Computed values

Calculations on a P-3m1 SrMg2Bi2(0001)/R-3m YOF(0001) heterostructure with r2SCAN+rVV10 with HSE06 band edges yield an Ev(SrMg2Bi2) - Ev(YOF) of 5.00 eV and an Ec(SrMg2Bi2) - Ec(YOF) of -1.10 eV. With r2SCAN+U, we obtain for the iron aluminum tungsten oxide FeAlW2O8 (P-1) an elastic stiffness C44 of 108 GPa, an elastic stiffness C55 of 135 GPa, an elastic stiffness C66 of 98.1 GPa, an elastic stiffness C14 of 0.3 GPa, an elastic stiffness C15 of 4.2 GPa and an elastic stiffness C16 of -20.0 GPa. With r2SCAN, we obtain for the calcium lead neptunium oxide Ca2PbNpO6 (R3) a basal-plane hole effective mass of 27 m0 and a c-axis hole mass mh,c of 12 m0. With r2SCAN+rVV10, we obtain for low-temperature GeS2 (Fdd2) (T/K = 600) an a-axis κph within one 100 nm crystallite of 0.70 W/mK, a b-axis lattice thermal conductivity of a single 100 nm grain of 0.62 W/mK and an intragranular κ_lat along the c axis (grain size 100 nm) of 0.33 W/mK. Calculations on the rubidium copper manganese sulfide Rb2Cu2MnS4 (P42/mcm) with r2SCAN + spin-orbit coupling yield a Cu orbital moment for magnetization along the c axis of 0.021 Bohr magnetons, a S orbital moment for magnetization along the c axis of -0.003 Bohr magnetons, a Cu orbital moment for magnetization along the a axis of 0.017 Bohr magnetons and a S orbital moment for magnetization along the a axis of -0.002 Bohr magnetons. With SevenNet-0 (machine-learned potential), we obtain for Y2Sc6O (Fm-3m) a softest optical mode frequency at q = 0 (negative if unstable) of -413.5 cm^-1. Calculations on NiAs-type CuSn (P63/mmc) ((10-10) in-plane biaxial strain of +1.2%) with r2SCAN yield a softest optical mode frequency at q = 0 (negative if unstable) of 105.9 cm^-1. With r2SCAN shifted to the HSE06 gap, we obtain for the cesium neptunium fluoride Cs2NpF8 (I4/mmm) a refractive index extrapolated to infinite wavelength of 1.48, an electronic dielectric constant of 2.20, an index of refraction at 589 nm of 1.51, an optical anisotropy Δn in the long-wavelength limit of 0.016, a birefringence (λ = 589 nm) of 0.019 and an Abbe no. of 32.